{"formula": "orthorhombic RhAsS", "sg": "Pmn2_1", "xc": "r2SCAN", "conventional cell volume (Z = 2) [Å³]": 100.9}
{"formula": "hexagonal Fe6GaSn", "sg": "P-6m2", "xc": "SevenNet-l3i5 (machine-learned potential)", "conventional cell volume (8 atoms) [Å³]": 104.8}
{"formula": "LiCaN", "sg": "R-3m", "xc": "r2SCAN", "conventional cell volume (hexagonal axes, 18 atoms) [Å³]": 240.8}
{"formula": "Cu2MnO4", "sg": "Imma", "xc": "r2SCAN+U", "conventional cell volume (28 atoms) [Å³]": 282.2, "volume per atom [Å³]": 10.08}
{"formula": "tetragonal Zn2SnGeP4", "sg": "I-4", "xc": "r2SCAN+rVV10", "conventional cell volume [Å³]": 336.3, "number of atoms in the cell": 16, "volume per atom [Å³]": 21.02}
{"formula": "monoclinic Sc2InGaN4", "sg": "C2/m", "xc": "HSE06", "conventional cell volume [Å³]": 178.0, "number of formula units Z": 2}
{"formula": "cuprostibite (Cu2Sb)", "xc": "r2SCAN", "conventional cell volume (6 atoms) [Å³]": 96.84}
{"formula": "orthorhombic La2BiTe", "sg": "Cmme", "xc": "vdW-DF3-opt2", "conventional cell volume [Å³]": 1110, "number of atoms in the cell": 32, "volume per atom [Å³]": 34.68}
{"formula": "orthorhombic Ag2CuSb", "sg": "Pmn2_1", "xc": "r2SCAN", "conventional cell volume [Å³]": 144.0, "number of atoms in the cell": 8}
{"formula": "tetragonal MgGa2", "sg": "I4/mmm", "xc": "r2SCAN", "conventional cell volume [Å³]": 110.3, "number of atoms in the cell": 6, "volume per atom [Å³]": 18.38}
{"formula": "Ba2Cu3Se5", "sg": "Cmmm", "xc": "PBEsol", "conventional cell volume [Å³]": 524.6, "number of atoms in the cell": 20}
{"formula": "monoclinic HgI3", "sg": "C2", "xc": "r2SCAN+rVV10", "conventional cell volume (Z = 4) [Å³]": 646.7}
{"formula": "karrooite (MgTi2O5)", "sg": "Cmcm", "xc": "rigid-ion Morse (force field)", "conventional cell volume [Å³]": 372.9, "number of formula units Z": 4}
{"formula": "trigonal BaZnO2", "sg": "P3_121", "xc": "PBEsol+D3(BJ)", "conventional cell volume [Å³]": 193.3, "number of atoms in the cell": 12}
{"formula": "tetragonal WFe2ScN", "sg": "P4/mmm", "xc": "PBEsol", "conventional cell volume (Z = 1) [Å³]": 61.02, "volume per atom [Å³]": 12.20}
{"formula": "orthorhombic Hf3Cu4Ga4", "sg": "Immm", "xc": "r2SCAN", "conventional cell volume (22 atoms) [Å³]": 339.2}
{"formula": "trigonal La5Sm3O12", "sg": "P3m1", "xc": "HSE06", "conventional cell volume (Z = 1) [Å³]": 314.0, "volume per atom [Å³]": 15.70}
{"formula": "orthorhombic PdSiGe", "sg": "Pmn2_1", "xc": "PBEsol", "conventional cell volume [Å³]": 98.40, "number of atoms in the cell": 6}
{"formula": "3R-MoS2", "xc": "PBE+D3(BJ)", "conventional cell volume (hexagonal axes) [Å³]": 154.5, "number of atoms in the cell": 9}
{"formula": "Ta2W3Mo2", "sg": "R-3m", "xc": "r2SCAN", "conventional cell volume (hexagonal axes, Z = 3) [Å³]": 342.3, "volume per atom [Å³]": 16.30}
{"formula": "Au2AlAsS4", "sg": "P1", "xc": "PBEsol", "conventional cell volume [Å³]": 184.8, "number of formula units Z": 1, "volume per atom [Å³]": 23.09}
{"formula": "MgZnTe2", "sg": "Pnma", "xc": "PET-OMat-S (machine-learned potential)", "conventional cell volume [Å³]": 597.7, "number of formula units Z": 4}
{"formula": "tetragonal SnSi2Ge3", "sg": "I-4m2", "xc": "PET-MAD-S 1.6 (machine-learned potential)", "conventional cell volume [Å³]": 284.0, "number of atoms in the cell": 12, "volume per atom [Å³]": 23.67}
{"formula": "tetragonal Ca2AuSb", "sg": "P4/mmm", "xc": "AM05", "conventional cell volume (Z = 1) [Å³]": 101.9}
{"formula": "monoclinic NaSbO2", "sg": "C2/c", "xc": "PBE", "conventional cell volume (16 atoms) [Å³]": 260.3, "volume per atom [Å³]": 16.27}
{"formula": "tetragonal Cs2SnGeI6", "sg": "P4/mmm", "xc": "PBEsol", "conventional cell volume [Å³]": 434.3, "number of formula units Z": 1}
{"formula": "monoclinic V2O3", "xc": "r2SCAN+U", "conventional cell volume [Å³]": 202.8, "number of formula units Z": 4, "volume per atom [Å³]": 10.14}
{"formula": "rhombohedral Ca4As2BrI", "sg": "R-3m", "xc": "LDA", "conventional cell volume (hexagonal axes) [Å³]": 658.0, "number of atoms in the cell": 24}
{"formula": "monoclinic Cu2GeO3", "sg": "Cc", "xc": "r2SCAN", "conventional cell volume [Å³]": 298.2, "number of atoms in the cell": 24}
{"formula": "RhAl3", "sg": "P63/mmc", "xc": "r2SCAN", "conventional cell volume (Z = 2) [Å³]": 121.4, "volume per atom [Å³]": 15.18}
{"formula": "rock-salt KF", "xc": "BLYP", "conventional cell volume (8 atoms) [Å³]": 163.5}
{"formula": "cubic perovskite RbMgF3", "xc": "PET-MAD-S 1.6 (machine-learned potential)", "conventional cell volume (Z = 1) [Å³]": 66.72, "volume per atom [Å³]": 13.34}